Computed values

TlGaF6 [R-3, #148] by PBEsol → shear modulus (Hill average) 23.11 GPa, Young's modulus (Hill average) 55.04 GPa, elastic constant C11 52.68 GPa, elastic constant C12 0.93 GPa, elastic constant C13 27.78 GPa
MgWSe4 [P2/c, #13] by PET-OMAD-S (machine-learned potential) → shear modulus (Hill average) 18.06 GPa, Young's modulus (Hill average) 48.82 GPa, highest zone-centre vibration of the computed cell 264.3 cm⁻¹, Poisson's ratio (Hill average) 0.351, longitudinal speed of sound in a polycrystal 3.545 km/s, transverse speed of sound in a polycrystal 1.697 km/s